First-principles data

Calculations on Br3 Cl2 I1 K6 [C2/m, #12] with r²SCAN+rVV10 yield a me* of 0.40 m0.

With rev-vdW-DF2, we obtain for ordered Hf₀.₅Zr₀.₅VSeTe₃ [Pm, #6] a DOS near EF (about ±0.4 eV) of 0.596 states/eV per atom, a spin polarization near the Fermi level of 53.06 % and a maximum local spin moment of 1.415 μB.

Calculations on Si₀.₆₈Ca₀.₃₂O₀.₅₁₇N₀.₇₇₅ glass with r²SCAN+rVV10 (remark: a learned potential made the glass; this method failed its lab check; its conductivities tend to be low) yield an Allen-Feldman thermal conductivity at 300 K of 0.993 W/(m K) and a Dth at 300 K of 0.481 mm²/s.

Calculations on Au2CuAl [I-4m2] with r2SCAN yield a ħω_p of 6.77 eV, a Fermi velocity vF (rms) of 10.7 ×10⁵ m/s, a resistivity–mean free path product (ρλ) of 11.9 ×10⁻¹⁶ Ω m², a ħω_p,min of 5.58 eV, a highest plasma frequency ωp in any direction of 7.29 eV and a ρλ product along the best axis of 10.6 ×10⁻¹⁶ Ω m².

With r2SCAN, we obtain for BaSr₂O₃ (barium strontium oxide) [P3̄m1, #164] an elastic constant C11 of 150 GPa, an elastic constant C12 of 51.8 GPa, an elastic constant C13 of 55.4 GPa, an elastic constant C33 of 153 GPa, an elastic constant C44 of 53.0 GPa and an elastic constant C14 of 4.9 GPa.

Calculations on RbAg₄Br₇ (rubidium silver bromide) [Immm, #71] with r²SCAN+rVV10 yield an average Bader volume per Rb atom of 30.3 Å³, an average Bader volume per Ag atom of 17.9 Å³ and an average Bader volume per Br atom of 32.3 Å³.

Calculations on the (101̄0) face of Lu-Co-Ru compound Lu₂Co₃Ru [P6₃/mmc, #194] with r2SCAN yield a surface energy γ of 1.68 J/m2.

Calculations on MgZrN₂ (magnesium zirconium nitride) [R3̄m, #166] (+1% (0001) biaxial strain) with PBEsol on HSE06 bands with spin–orbit coupling yield an isotropically averaged electron mobility μe at 300 K of 261.1 cm² V⁻¹ s⁻¹, an average in-plane electron mobility at 300 K (strain plane) of 265.5 cm² V⁻¹ s⁻¹, a 300 K electron mobility, perpendicular to the plane of strain of 252.4 cm² V⁻¹ s⁻¹, a μh (300 K, directional average) of 51.67 cm² V⁻¹ s⁻¹, a μp (∥ strained plane, avg., 300 K) of 31.60 cm² V⁻¹ s⁻¹ and a μh,⊥ (⊥ to strained plane, T = 300 K) of 91.82 cm² V⁻¹ s⁻¹.

Calculations on Al3 As7 B2 Ga2 [R3m, #160] with PET-MAD-S 1.6 (machine-learned potential) yield a mean atomic volume of 20.2 Å3/atom.

Calculations on HgOsCl₆ (mercury osmium chloride) [C2/c, #15] with r²SCAN+rVV10 yield an electron m* (∥ b) of 15 m0, a me* at 6° from [101] of 20 m0 and a me* at 19° from [101̄] of 47 m0.

Calculations on Zn(Y) in cubic yttrium(III) oxide [Ia3̄, #206] with r2SCAN (remark: some electrons of Zn_Y(-3) may be the host's own) yield a metastable E(2-/3-) - E_VBM of 4.39 eV.

Calculations on Fm-3m YN(100) on R-3c Ga2O3(10-11) with r²SCAN+rVV10 yield a separation work of 1.65 J/m2, a minimum atom–atom distance between film and substrate of 1.93 Å and an interface dipole of -1.95 eV.

With r2SCAN, we obtain for Y₆MnS₈ (yttrium manganese sulfide) [Fm3̄m, #225] a bulk modulus B0 of 87 GPa.

Calculations on the Sc-Co-Cu-Zn compound Sc₄Co₂CuZn [R3̄m, #166] with r²SCAN with spin–orbit coupling yield an orbital moment of Co for c-axis magnetisation of 0.048 μB, an orbital moment of Cu for c-axis magnetisation of -0.002 μB, a Co orbital moment for magnetization along the a axis of 0.048 μB and a Cu orbital moment for magnetization along the a axis of -0.002 μB.

With r2SCAN, we obtain for the Sc-Mg-Cu compound ScMg₃Cu₄ [P4/mmm, #123] a volume-normalized absorption cross section of a small nanosphere in water (400–700 nm) of 22 μm²/μm³ and a volume-normalized absorption cross section of a small nanosphere in water (700–1350 nm) of 3.8 μm²/μm³.

With r2SCAN, we obtain for lithium scandate [P6₃/mmc, #194] a D_calc of 3.48 g/cm3 and a cohesion energy of 5.83 eV atom⁻¹.

Calculations on Ti₂MoTe₄ (titanium molybdenum telluride) [C2/m, #12] with r2SCAN yield a D_calc of 6.69 g/cm3, an energy relative to competing phases of 124 meV atom⁻¹, a cohesion energy of 4.02 eV atom⁻¹ and an electronic density of states at the Fermi level N(EF) of 0.36 per eV per atom.

In experiments on Mg2Ge (Fm-3m), the formation enthalpy is -115 kJ/mol. Calculations on cubic magnesium germanide with r2SCAN yield a formation energy per atom of -0.36 eV atom⁻¹.

Experiment gives unstrained Mg2SiO4 (forsterite, Pnma) a band gap of 8.8 eV (298 K, approximate value). With GW (G0W0@r²SCAN), we obtain for magnesium orthosilicate [P3̄m1, #164] (+0.5% (0001) biaxial strain) a computed minimum direct band gap of 7.804 eV.

With r2SCAN, we obtain for VWP4 [Cm] an elastic constant C46 of 23.5 GPa.

Calculations on a disordered solid solution of LiTa₀.₁₂₅Nb₀.₈₇₅O₃ [R3c, #161] with r2SCAN yield a mean atomic volume of 10.6 Å3/atom.

With r²SCAN+rVV10, we obtain for Cu(001) on LiGaO2(010) (β-NaFeO2 structure) (remark: this method failed a lab check: a work of adhesion's change between two substrates) an ideal work of separation (W_sep) of 1.35 J/m2, an adhesion work (no more than twice the surface energy of the metal) of 1.35 J/m2 and a contact angle of 109 deg.

With r2SCAN, we obtain for NaCu2MnBr6 [C2/c] a mean atomic spin moment of manganese including its induced spin density of 3.99 μB.

Calculations on KAg₂UCl₈ (potassium silver uranium chloride) [P1̄, #2] with r²SCAN+U yield a m*_DOS (electrons) of 4.5 m0, a NC (300 K) of 2.4e+20 cm⁻³, a ΔE to next CB (same spin) of 0.01 eV, a spin splitting between the conduction band edges of 0.53 eV, a mh of 4.5 m0 and a hole density-of-states effective mass of 5.0 m0.

Calculations on C3 S6 Sc1 Ta6 [C2/m, #12] with r2SCAN yield a shortest Ta–C distance of 2.22 Å, a shortest Ta–S distance of 2.53 Å and a shortest Sc–S distance of 2.55 Å.

Calculations on Au₅HgSi (gold mercury silicide) [P4/mmm, #123] with r2SCAN yield a mean atomic volume of 18.1 Å3/atom.

With HSEsol, we obtain for In₃Se (indium selenide) [Imm2, #44] a computed band gap Eg of 0.00 eV.

With r²SCAN+U, we obtain for mullite-type GdMn₂O₅ (calculated at 300 K) a single-grain lattice thermal conductivity κl (a axis, 100 nm grain) of 4.3 W/(m K), a lattice thermal conductivity along the b axis within a single 100 nm grain of 6.1 W/(m K) and a lattice thermal conductivity along the c axis within a single 100 nm grain of 7.3 W/(m K).

Calculations on PrFe2Ge2 [I4/mmm] with r2SCAN yield a germanium 4p occupation number per atom of 3.1 and a barycentre of the filled part of the Ge 4p band referenced to the Fermi energy of -3.04 eV.

Calculations on Cu(111) on Pb-ended PbTiO3(100) (tetragonal perovskite structure) with r²SCAN+rVV10 with HSE06 band edges yield an electron barrier height of 1.22 eV.

Calculations on LiYbTe₂ (lithium ytterbium telluride) [R3̄m, #166] with PBEsol yield a me* of 0.35 m0.

With r²SCAN+rVV10, we obtain for Cs4TlBr6 [R-3] an occupied Br 4p band centre relative to the VBM of -1.70 eV.